{"formula": "Ca gate electrode on amorphous SiO₂", "xc": "r2SCAN with HSE06 band edges", "remark": "a learned potential made the glass; doubtful", "p-SBH [eV]": 6.21}
{"formula": "crystalline IrTa on amorphous ZrO2 with 2 O/nm² between them", "xc": "r2SCAN with HSE06 band edges", "remark": "a learned potential made the glass; doubtful", "p-SBH [eV]": 3.655}
{"formula": "amorphous Zr₀.₇Tm₀.₃O₁.₈₅ on a 4H-SiC substrate", "xc": "r2SCAN with hybrid band edges", "remark": "a learned potential made the glass; 4f levels left out", "valence band lineup (semiconductor measured from the insulator) [eV]": 2.209}
{"formula": "ZrSi₂(001) on BiCuS₂(100)", "xc": "r2SCAN+rVV10 with HSE06 band edges", "remark": "this method failed a lab check: a barrier's change between two metals on one substrate", "p-SBH [eV]": 0.72}
{"formula": "amorphous Be0.6Zr0.4O1.4 on 4H-SiC", "xc": "r2SCAN with hybrid band edges", "remark": "a learned potential made the glass", "valence band lineup (semiconductor measured from the insulator) [eV]": 2.382}
{"formula": "Ta₃Ag gate electrode on amorphous Al₂O₃", "xc": "r2SCAN with HSE06 band edges", "remark": "a learned potential made the glass; doubtful", "p-SBH [eV]": 4.497}
{"formula": "Mg gate electrode on amorphous HfO₂", "xc": "r2SCAN with HSE06 band edges", "remark": "a learned potential made the glass; doubtful", "p-SBH [eV]": 4.64}
{"formula": "amorphous LuO₁.₂₉N₀.₁₄ on a GaN substrate", "xc": "r2SCAN with hybrid band edges", "remark": "a learned potential made the glass", "valence band lineup (semiconductor measured from the insulator) [eV]": -0.05}